Simulation summary

Within DFT-r2SCAN, ZnAl2GeN4 in I-42m, #121 is found to have a Zn root mean square displacement (1D RMSD) at 298 K of 0.066 angstrom, an Al root mean square displacement (1D RMSD) at 298 K of 0.057 angstrom, a Ge root mean square displacement (1D RMSD) at 298 K of 0.053 angstrom and a N root mean square displacement (1D RMSD) at 298 K of 0.061 angstrom.
Within r2SCAN with spin–orbit coupling, SbCl4F in I-4, #82 is found to have a r2SCAN band gap with spin-orbit coupling of 1.91 eV.
Within DFT-r2SCAN, Ca3PdSn5 in P-62m, #189 is found to have a C11 of 74.0 GPa, a C12 of 60.6 GPa, a C13 of 26.7 GPa, a C33 of 101 GPa and a C44 of 26.0 GPa.
Within rev-vdW-DF2, Ru2TiSi in Fm-3m is found to have an E_form of -0.9 eV per atom.
Within DFT-r2SCAN, Ta2Ru in I4/mmm is found to have a slope of ln(magnetic moment) vs. ln(volume) of 6.34.
Within r2SCAN with HSE06 band edges, a silicon vacancy defect (Vac_Si) in AgCuHgSiSe4 in I-4, #82 (in the growth that favours it most) (remark: further charges may be stable) is found to have a formation energy in the +2 charge state with the Fermi level at the valence band maximum of 1.80 eV, a formation energy in the +1 charge state with the Fermi level at the valence band maximum of 2.35 eV, a formation energy in the 0 charge state with the Fermi level at the valence band maximum of 2.34 eV, a formation energy in the -2 charge state with the Fermi level at the valence band maximum of 3.80 eV, a formation energy in the -3 charge state with the Fermi level at the valence band maximum of 5.00 eV and a formation energy in the -4 charge state with the Fermi level at the valence band maximum of 6.49 eV.
Within DFT-r2SCAN, Sc3Au9Zn2 in Immm, #71 is found to have an ε″ (interband, 3 eV) of 11 and an ε″ (interband, 5 eV) of 7.6.
PrP3O9 in C2221 was studied in DFT-r2SCAN (remark: 4f levels left out), where its bandgap pressure coefficient αP equals 45.7 meV/GPa, its calculated hydrostatic deformation potential of the gap (dE_g/dlnV) equals -3.31 eV, its calculated volume deformation potential of the minimum direct band gap equals -3.29 eV and its bulk modulus under hydrostatic loading equals 72.3 GPa.
Ca4EuO(BO3)3 in Cm, #8 was studied in DFT-r2SCAN, where its V/N equals 13 Å3/atom.
InAlSb2 in R3m, #160 (+2% biaxial strain in the (0001) plane) was studied in DFT-HSE06, where its calculated bandgap equals 0.8 eV.
A single Ni ↔ Si site swap in LaNi2Si2 in I4/mmm, #139 (charge: 0) was studied in DFT-r2SCAN, where its formation energy of a pair of neighbouring anti-site defects equals 1.59 eV.
Hf2S in P63/mmc was studied in DFT-r2SCAN (remark: doubtful), where its DOS near EF (about ±0.2 eV) equals 0.417 states/eV per atom.
Au4SnSb in C2/m was studied in DFT-HSE06, where its calculated bandgap equals 0.0 eV.
HfAgAu6 in C2/m, #12 was studied in DFT-r2SCAN, where its average net Bader charge per Hf atom equals 1.96 e, its average net Bader charge per Ag atom equals 0.26 e and its average net Bader charge per Au atom equals -0.37 e.
Within r2SCAN+rVV10, C14H14BrF3O2 in P-1, #2 is found to have a mean Bader atomic volume of carbon of 9.0 Å^3, a mean Bader atomic volume of hydrogen of 6.2 Å^3, a mean Bader atomic volume of oxygen of 14.3 Å^3, a mean Bader atomic volume of bromine of 37.2 Å^3 and a mean Bader atomic volume of fluorine of 14.7 Å^3.
Rb3Hg2ZnF9 in P-3m1, #164 was studied in DFT-r2SCAN, where its formation energy relative to the convex hull equals 5 meV/atom, its cohesive energy of the solid equals 3.22 eV per atom, its mass per unit volume equals 5.88 g/cm³ and its ΔEf with SOC equals -2.380 eV per atom.